Calculated properties

| crystal | symmetry | method | result |
|---|---|---|---|
| Ti3C2Si | P63/mmc | PBE | unit cell volume 145.0 Å³; number of formula units Z 2 |
| MgNb₂Sc | No. 123 | PBEsol | unit cell volume (Z = 1) 75.57 Å³; volume per atom 18.89 Å³ |
| TlSb₂ | No. 191 | TPSS | unit cell volume (Z = 1) 85.97 Å³ |
| Cu₂CaO₂ | No. 141 | PBE | unit cell volume 272.9 Å³; number of atoms in the cell 20 |
| GaIn₃N₄ | No. 115 | PET-OMat-S (machine-learned potential) | unit cell volume 119.4 Å³; number of formula units Z 1; volume per atom 14.93 Å³ |
| PtSr₅Se₄ | No. 166 | r²SCANh | unit cell volume (hexagonal axes, Z = 3) 912.9 Å³ |
| Li4ZrCO6 | C2 | PBEsol | unit cell volume (Z = 2) 259.4 Å³; volume per atom 10.81 Å³ |
| Sc3Ni3Li2ZnAl3 | Imm2 | PBEsol | unit cell volume (24 atoms) 343.0 Å³; volume per atom 14.29 Å³ |
| NiPtMo₂ | No. 25 | PBEsol | unit cell volume 55.66 Å³; number of formula units Z 1 |
| Pt₂PdIr₂Li₅ | No. 187 | r²SCAN+rVV10 | unit cell volume (10 atoms) 132.8 Å³; volume per atom 13.28 Å³ |
| ordered Ba₀.₅Sr₀.₂₅Ca₀.₂₅S | No. 10 | PET-MAD-S 1.6 (machine-learned potential) | unit cell volume (8 atoms) 232.9 Å³; volume per atom 29.11 Å³ |
| Pt₅W | No. 189 | OFR2 | unit cell volume (6 atoms) 90.71 Å³ |